- tetragonal Hf2Ga(103) slab (space group I4/mcm, tetragonal): r2SCAN meta-GGA surface energy 2.17 J/m²
- cubic MgAuAl(111) slab (space group F-43m, cubic): r2SCAN meta-GGA surface energy 0.92 J/m²
- YO2 (space group C2/m), (010) surface, 7.4 Å film: DFT-LDA (remark: doubtful: it includes the strain energy of another functional's geometry) surface energy 1.55 J/m²
- tetragonal CrNi6Cu(001) slab (space group P4/mmm, tetragonal): r2SCAN meta-GGA surface energy 2.33 J/m²
- rhombohedral ordered Cd0.5Hg0.5S(10-10) slab (space group R-3m, rhombohedral), 4.7 Å thick: r2SCAN+D3(BJ) surface energy 0.69 J/m²
- Ruddlesden–Popper Sr3Ti2O7(001) slab (space group I4/mmm, tetragonal): r2SCAN+U+rVV10 surface energy 0.90 J/m²
- ScMnSi (space group P-62m), (11-20) surface: r2SCAN meta-GGA surface energy 1.71 J/m²
- hexagonal La3Ni2RhZn3(21-31) slab (space group P-62m, hexagonal), spin-paired calculation: r2SCAN meta-GGA surface energy 1.06 J/m²
- BaCrF5 (space group P212121), (110) surface, ending in half a plane of F over half a plane of F and F: r2SCAN+U surface energy 0.46 J/m²
- orthorhombic HfZrNbAl(122) slab (space group Amm2, orthorhombic): r2SCAN meta-GGA surface energy 1.91 J/m²
- monoclinic Sc6CP2(10-2) slab (space group P21/c, monoclinic): DFT (PBEsol) surface energy 1.46 J/m²
- Ti6WIr5 (space group Cmmm), (010) surface, 12.9 Å film: r2SCAN+D3(BJ)-ATM+SOC surface energy 2.33 J/m²